DFT results

Crystal	Space group	Functional	Result
TmHO	F-43m, No. 216	DFT-r2SCAN	cell volume V 137.5 Å³; number of formula units Z 4
SnTa2MoTeSe2S3	P-1, No. 2	DFT-r2SCAN	unit cell volume (20 atoms) 453.6 Å³; volume per atom 22.68 Å³
FeAu3	Pmmn	DFT-HSE06	unit-cell volume (Z = 2) 134.4 Å³
CoCu3Al6	P3m1, No. 156	mBEEF	conventional cell volume (10 atoms) 140.5 Å³
MgZn3O4	Amm2, No. 38	MACE-MPA-0 (machine-learned potential)	volume of the unit cell 206.8 Å³; number of formula units Z 2
TiTaMnRu	P4mm	DFT-r2SCAN	unit cell volume 57.32 Å³; number of atoms in the cell 4; volume per atom 14.33 Å³
CdZn3SeTe3	R3m, No. 160	Stillinger-Weber (force field)	unit cell volume (hexagonal axes) 677.5 Å³; number of formula units Z 3
BaAuSn2Ge	I4mm, No. 107	DFT-PBE	conventional cell volume (Z = 2) 271.7 Å³